r²SCAN gives UCdO4 in R-3m a unit cell volume (hexagonal axes, Z = 3) of 226.5 Å³.

r²SCAN gives ordered Hf0.5Zr0.5WC2 in C2/m a volume of the unit cell (16 atoms) of 182.0 Å³.

r²SCAN predicts that Ge2WO5 in P21 has a volume of the conventional unit cell of 377.0 Å³ and a number of formula units Z of 4.

LDA predicts that orpiment (diarsenic trisulfide) in P21/c (remark: doubtful: it relaxed to a cell whose proportions differ from the given one's by over 8%) has a unit-cell volume (20 atoms) of 410.2 Å³.

r²SCAN predicts that Ni2Th13O24 in P4/mmm has a volume of the unit cell (Z = 2) of 1177 Å³.

r²SCAN gives LiTaS3 in Pnma a cell volume V of 379.1 Å³, a number of formula units Z of 4 and a volume per atom of 18.96 Å³.

r²SCAN+SOC predicts that CdAu2Al in P4/mmm has a unit cell volume of 69.03 Å³ and a number of atoms in the cell of 4.

SevenNet-0 (machine-learned potential) gives potassium trifluorochromate(II) in Pm-3m a unit cell volume of 75.62 Å³, a number of formula units Z of 1 and a volume per atom of 15.12 Å³.

r²SCAN+rVV10 gives BaIn2GeN4 in I-42m a unit cell volume (Z = 2) of 243.8 Å³.

r²SCAN+rVV10 predicts that SrAgCuSiSe4 in I-4 has a unit cell volume of 374.7 Å³ and a number of atoms in the cell of 16.

PBEsol gives Zn2TaN3 in Cmc21 a conventional cell volume of 298.3 Å³, a number of formula units Z of 4 and a volume per atom of 12.43 Å³.

LDA predicts that HfZr2WI12 in R-3m has a unit cell volume (hexagonal axes, Z = 3) of 2045 Å³.

GFN1-xTB (tight binding) gives Pb5HgSe6 in C2/m a volume of the conventional unit cell (24 atoms) of 611.9 Å³ and a volume per atom of 25.50 Å³.

PBEsol predicts that Sn2S5 in C2/m has a unit cell volume of 348.8 Å³ and a number of formula units Z of 2.

r²SCAN+rVV10 predicts that Rb2PtTe in Cmcm has a cell volume V (16 atoms) of 539.4 Å³ and a volume per atom of 33.71 Å³.

PET-MAD-S 1.6 (machine-learned potential) gives MgZnO2 in Pmn21 a cell volume of 94.44 Å³ and a number of formula units Z of 2.